DFT results

Crystal & Space group & Case & Method & Computed E_gap [eV] \\
\hline
monoclinic Ta2HfSc3P6 & C2/m, #12 & - & AM05 & 0.00 \\
monoclinic GaIn2NaI4 & P2/m, #10 & under uniaxial strain of +1.5% in the [001] direction, other dimensions fixed & DFT-PBEsol & 1.06 \\